Calculated properties

We ran r²SCAN on Y5Zn3 [P4/mmm] and found that its magnetic moment is 0.00 μ_B/atom.
When Sc<sub>7</sub>S [Cmcm] is calculated with r²SCAN, the magnetic moment is 0.22 μ_B/atom.
We ran r²SCAN on BaCr<sub>2</sub>Te<sub>4</sub> [P2<sub>1</sub>/m] (remark: the magnetic order is undecided) and found that its magnetic moment is 0.00 μ_B/atom.
We ran r2SCAN+rVV10 on In<sub>2</sub>TaBr<sub>8</sub> [P-1] and found that its magnetic moment is 0.00 μ_B/atom.
When a FeCo<sub>3</sub>Pt(010) slab [P2<sub>1</sub>/m] (3.6 Å film) is calculated with EV93, the magnetic moment is 1.83 μ_B/atom.
We ran r²SCAN on Cr<sub>2</sub>Rh<sub>8</sub>Zn [C2/m] and found that its magnetic moment is 0.00 μ_B/atom.
We ran HSE06 on MgNi<sub>2</sub>Ga [P4/mmm] (on the lattice of MgPd2Ga) and found that its magnetic moment is 0.23 μ_B/atom.
We ran r2SCAN+rVV10 on Tl2NpPu2S6 [C2/m] and found that its magnetic moment is 1.18 μ_B/atom.
When Cu2Sb-type MnAlGe [P4/nmm] (-2.25% biaxial strain in the (001) plane) is calculated with LDA, the magnetic moment is 0.58 μ_B/atom. As measured, unstrained MnAlGe (Cu2Sb type, P4/nmm) has a saturation moment per atom of 0.567 μB.
When K<sub>3</sub>Rh<sub>3</sub>NpS<sub>8</sub> [R-3m] is calculated with r²SCAN, the magnetic moment is 0.00 μ_B/atom.
We ran r²SCAN on Li<sub>4</sub>Pu<sub>3</sub>HfS<sub>8</sub> [R-3m] and found that its magnetic moment is 1.00 μ_B/atom.
When Zr<sub>2</sub>Fe<sub>7</sub> [C2/m] is calculated with r²SCAN, the magnetic moment is 1.73 μ_B/atom.